Simulation summary

When MgZr$_4$Ru$_5$ (P4/mmm, #123) is calculated with r2SCAN, the ħω_p (intraband, unscreened) is 4.85 eV, the lowest principal unscreened plasma frequency is 4.49 eV, the lowest-energy plasmon is 12.30 eV, the total solar absorptance of an opaque surface is 45 %, the visible light transmittance of a 10 nm film is 24 % and the spectral width of the hyperbolic regime is 0.00 eV.

We ran r2SCAN on ScRh$_4$Sn$_3$ (I4/mmm, #139) and found that its average Bader charge of Sc is 1.59 e, its average Bader charge of Rh is -0.81 e and its average Bader charge of Sn is 0.55 e.

We ran r2SCAN+rVV10 on C$_{10}$H$_{11}$BrN$_3$O$_3$Re (P$\bar{1}$, #2) and found that its N 2p PDOS per atom integrated over occupied states is 3.4, its DOS-weighted average of E − E$_{VBM}$ over occupied N 2p states is -5.71 eV, its H 1s PDOS per atom integrated over occupied states is 0.6, its DOS-weighted average of E − E$_{VBM}$ over occupied H 1s states is -5.58 eV, its Br 4p PDOS per atom integrated over occupied states is 5.6 and its DOS-weighted average of E − E$_{VBM}$ over occupied Br 4p states is -1.40 eV.

When Y3MgPd2 (P4/mmm) is calculated with r2SCAN (remark: metallic, and in good metals electrons carry most of the heat), the bulk modulus divided by modulus of rigidity is 2.67, the longitudinal sound velocity is 3.92 km/s, the speed of sound (transverse waves) is 1.96 km/s, the average sound velocity is 2.20 km/s, the θ$_D$ is 228 K and the minimum lattice thermal conductivity is 0.53 W/m-K.